Computed values

| Formula | Symmetry | Theory | Unit cell volume [Å³] | Number of formula units Z |
|---|---|---|---|---|
| Zr2TiZn | P4/mmm | MS1 | 77.94 | 1 |
| trigonal ScCuP2Se6 | P-31c, trigonal | rev-vdW-DF2 | 462.4 | 2 |